DFT results

r2SCAN predicts that Y₃NiIr₂In₃ intermetallic (space group P6̄2m, no. 189) has an unscreened free-electron (Drude) plasma energy of 3.79 eV, a minimum unscreened plasma energy over polarizations of 2.91 eV, a lowest plasmon energy ħω_pl of 13.62 eV, a localised surface plasmon Q factor (−ε1/ε2) for 633 nm light of 0.04, a solar absorptance of an opaque sample of 40 % and a visible light transmittance of a 10 nm film of 24 %.
r2SCAN gives Sc₅Ni₂Au intermetallic (space group I4/mcm, no. 140) a number of electrons outside the atoms per formula unit of 0.10.
r2SCAN predicts that Ni₈Ir₃ intermetallic (space group C2/m, no. 12) has a ρ_calc of 13.53 g/cm^3, a formation energy with respect to competing phases of 48 meV/atom, an atomization energy per atom of 5.29 eV atom⁻¹ and a DOS at the Fermi level of 1.31 per eV per atom.
HSE06 gives InAlP2 (space group Pmc21) a computed minimum direct band gap of 2.42 eV, a ρ_calc of 3.69 g/cm^3 and a formation energy with respect to competing phases of 12 meV/atom. When Al0.5In0.5P (alloy, F-43m) is measured, the smallest direct gap is 2.61 eV (film, 6e+17 carriers per cm³, p-type cladding layer in laser structure, photoreflectance).
r2SCAN predicts that Sc₂FeRh₉ intermetallic (space group P4/mmm, no. 123) has a density of states at the Fermi level of 0.84 per eV per atom.
r2SCAN gives ScPd₉Cu₂ intermetallic (space group P4/mmm, no. 123) a width of the hyperbolic frequency range of 0.00 eV and a ⟨ε2^inter⟩ (800–2500 nm) of 52.
r2SCAN predicts that LiBi₂PtO₆ (lithium bismuth platinum oxide) (space group P2₁/c, no. 14) has a magnetisation μ0M of 0.055 T and a spin polarisation P(EF) of 3 %.
r2SCAN gives the 119Sn Mössbauer resonance in Sr₄Ca₃Sn₃N₂ (strontium calcium tin nitride) (space group Cmmm, no. 65) a ⟨δ⟩ relative to CaSnO₃ or SnO₂ of 1.94 mm/s.
SG4 predicts that SrPbF₆ (strontium lead fluoride) (space group R3̄, no. 148) (remark: doubtful) has a hole effective mass mh* harmonically averaged over directions of 7.880 m_0.
r2SCAN predicts that Y2Ir6B (space group Fm-3m) (+2% biaxial strain in the (001) plane, other dimensions held) (remark: doubtful) has an elastic strain energy of 19.76 meV/atom.
r2SCAN+U gives Cu₂Ti₃V(PO₄)₆ (space group P1, no. 1) a V/N of 12.4 Å³/atom.
PBEsol predicts that Ca₄Si₂SeS₇ (space group Pm, no. 6) has an ε∞ (isotropic average) of 5.454 and an isotropically averaged refractive index n(λ → ∞) of 2.335.